Computed values

| Compound | Symmetry | Functional | Result |
|---|---|---|---|
| HfNiIr<sub>2</sub> | #123 | r2SCAN | plasma energy ħω_p 5.23 eV; rms electron group velocity at E<sub>F</sub> 4.93 ×10⁵ m/s; ρ·λ 9.58 ×10⁻¹⁶ Ω m²; smallest principal plasma frequency 4.41 eV; maximum plasma energy ħω_p 5.59 eV; ρ × λ (best axis) 8.54 ×10⁻¹⁶ Ω m² |
| CaLa<sub>2</sub>Y<sub>2</sub> | #166 | r2SCAN | plasma energy ħω_p 2.36 eV; rms electron group velocity at E<sub>F</sub> 2.56 ×10⁵ m/s; ρ·λ 24.6 ×10⁻¹⁶ Ω m²; smallest principal plasma frequency 2.21 eV; maximum plasma energy ħω_p 2.44 eV; ρ × λ (best axis) 22.5 ×10⁻¹⁶ Ω m² |
| La2PdPtAl2 | Pmc21 | r2SCAN | plasma energy ħω_p 2.36 eV; rms electron group velocity at E<sub>F</sub> 3.42 ×10⁵ m/s; ρ·λ 34.2 ×10⁻¹⁶ Ω m²; smallest principal plasma frequency 1.82 eV; maximum plasma energy ħω_p 2.74 eV; ρ × λ (best axis) 29.5 ×10⁻¹⁶ Ω m² |
| ZrNi<sub>4</sub>Ru | #216 | r2SCAN | plasma energy ħω_p 2.99 eV; rms electron group velocity at E<sub>F</sub> 1.76 ×10⁵ m/s; ρ·λ 11.5 ×10⁻¹⁶ Ω m²; spin polarisation of the current 7 % |